Simulation summary

[r2SCAN with HSE06 band edges] ordered MgSn₀.₅Si₀.₅P₂ (I-4), magnesium monovacancy, Wyckoff position 2c at (0, 0.5, 0.25) (remark: further charges may be stable): trap level Et − Ev (4+/3+) = 0.02 eV, trap depth Ec − Et (4+/3+) = 2.32 eV, trap level Et − Ev (3+/2+) = 0.09 eV, trap depth Ec − Et (3+/2+) = 2.25 eV, trap level Et − Ev (2+/-) = 0.81 eV, trap depth Ec − Et (2+/-) = 1.53 eV
[DFT (r2SCAN)] Sc₃AgGa₁₂ (P4/mmm): Bader volume averaged over Sc sites = 11.4 Å^3, Bader volume averaged over Ag sites = 17.9 Å^3, Bader volume averaged over Ga sites = 18.4 Å^3
[DFT (r2SCAN)] BaIn₅ (P6/mmm): elastic constant C11 = 58.7 GPa, elastic constant C12 = 40.5 GPa, elastic constant C13 = 16.2 GPa, elastic constant C33 = 51.7 GPa, elastic constant C44 = 16.6 GPa
[DFT (r2SCAN)] ZrTi₂W (P4/mmm): Bader volume averaged over Zr sites = 21.9 Å^3, Bader volume averaged over Ti sites = 12.7 Å^3, Bader volume averaged over W sites = 24.9 Å^3
[r2SCAN, for the best-conducting or the mean polarisation] Sc₃Ir₂Cu (P-3m1) (remark: above a zero of ε1 at 2.63 eV that is too damped to count): first plasmon energy Ep (best-conducting or mean polarisation) = 13.11 eV
[DFT (r2SCAN)] MnAu₆Sn (P4/mmm): largest spin magnetic moment in an atom-centered sphere = 4.37 Bohr magnetons
[r2SCAN with HSE06 band edges] RuPSe (P21/c), Sb on Se's site, in the growth that favours it most (remark: further charges may be stable): formation energy with the Fermi level at midgap = 1.07 eV
[r2SCAN+rVV10] Tl₃NpSb₂Se₆ (C2/m): first-neighbor distance r(Sb–Se) = 2.88 Å, first-neighbor distance r(Np–Se) = 2.93 Å, first-neighbor distance r(Tl–Se) = 3.25 Å
[DFT (r2SCAN)] ordered RhIn₀.₅Al₀.₅ (P4/mmm): electric field gradient Vzz at Al = -0.15 ×10²¹ V/m², Al quadrupolar asymmetry parameter ηQ = 0.00, Al quadrupolar coupling magnitude = 0.528 MHz, Al NQR frequency ν_NQR (highest line) = 0.158 MHz
[DD-r2SCANH] ordered Mg₀.₅Cd₀.₅S₀.₅Se₀.₅ (R3m): computed energy gap = 2.89 eV
[r2SCAN+U] Li₇Fe₅O₁₂ (C2): electron effective mass me* along the b direction = 3.4 mₑ, electron effective mass at 2° from the normal to the ab plane = 14 mₑ
[G0W0@r2SCAN, with spin-orbit coupling where it matters, at 300 K] KNbS2 (P63/mmc): electron DOS effective mass (G0W0) = 2.39 mₑ
[r2SCAN and r2SCAN+rVV10] SrCaZnAs₂ (Cmc2₁): wavenumber of the highest-lying longitudinal polar phonon = 263 cm^-1
[r2SCAN+rVV10] MgCd₂Te₃ (Cc): vibrational free energy at 50 K = 21 meV/atom, vibrational free energy at 100 K = 13 meV/atom, vibrational free energy at 200 K = -16 meV/atom, vibrational free energy at 298 K = -57 meV/atom, vibrational free energy at 600 K = -226 meV/atom, vibrational free energy at 1000 K = -509 meV/atom
[DFT (r2SCAN)] Cs8Zn11GeS16 (P1): magnetization M = 0.00 μB per atom
[DFT (r2SCAN)] Sc₅AsSe₅ (C2/m): G-modulus = 50.5 GPa, elastic modulus (E) = 124 GPa, Poisson's ratio ν = 0.22, volumetric mass density = 4.78 g/cm^3, incompressibility K = 74.5 GPa, AU = 0.47
[r2SCAN shifted to the HSE06 gap+SOC] CaPb₂Br₆ (R-3m): no(589 nm) = 2.26, refractive index at 589 nm for light polarized along c = 2.18
[DFT (r2SCAN)] Ba₅SrO₆ (C2/m): electron effective mass m* = 0.52 mₑ
[DFT (r2SCAN)] BAM (MgAlB₁₄): mean onsite force constant of the magnesium atoms = 54 N/m, mean onsite force constant of the aluminum atoms = 212 N/m, mean onsite force constant of the boron atoms = 322 N/m
[DFT (r2SCAN)] Ca₂LaSbO₆ (R-3): electric field gradient Vzz at O = 7.12 ×10²¹ V/m², O quadrupolar asymmetry parameter ηQ = 0.32, O quadrupolar coupling magnitude = 4.40 MHz, O NQR frequency ν_NQR (highest line) = 1.30 MHz
[DFT (r2SCAN)] La₃Pd₂Sn₇ (Cmmm): number of electrons in occupied 5d states per La atom = 2.2, DOS-weighted average of E − EF over occupied La 5d states = -2.33 eV, number of electrons in occupied 4f states per La atom = 0.2, DOS-weighted average of E − EF over occupied La 4f states = -1.34 eV, number of electrons in occupied 4d states per Pd atom = 9.3, DOS-weighted average of E − EF over occupied Pd 4d states = -3.76 eV
[r2SCAN+rVV10] PdAs2S4 (P3): magnetization M = 0.00 μB per atom
[DFT (r2SCAN)] K2Cu4Am4S9 (C2/m): total ms (with SOC) = 23.39 μB per formula unit
[r2SCAN+rVV10] TcMn₃Po₄ (Pban): bulk modulus K = 19 GPa
[DFT (r2SCAN)] Mn₅NiRh₄ (P4/mmm): R at λ = 450 nm = 43 %, R at λ = 550 nm = 53 %, R at λ = 633 nm = 60 %, R at λ = 650 nm = 61 %
[r2SCAN+rVV10] PbO2 (P21/m): elastic constant C46 = 1.1 GPa
[hybrid DFT (HSE06)] BeAl₂SiN₄ (I-42m) (remark: doubtful): mh* (harmonic average over directions) = 0.691 mₑ
[DFT (r2SCAN)] Ac2H5 (I41/amd): E_f = -0.68 eV atom⁻¹
[hybrid DFT (HSE06)] Cs2NiRhS4 (P2/c), -1% uniaxial strain along [010]: largest on-site spin moment = 1.246 Bohr magnetons, total energy per atom referenced to zero strain = 0.766 meV/atom, stress along the uniaxial loading direction (positive for tension) = -1.106 GPa
[Meep, on r2SCAN] PrCuCd (P-62m): WGP extinction ratio at 193 nm = 9.1 dB, 193 nm transmittance as a wire-grid polarizer = 23 %
[r2SCAN+rVV10] Ti₃AlC(100)/BaZrO₃(100): shortest nearest-neighbour distance across the interface = 2.08 Å, interface dipole potential = 1.52 eV
[DFT (r2SCAN)] Mg2CdZnTe4 (P-4m2), at 1.5 GPa: static k value = 8.6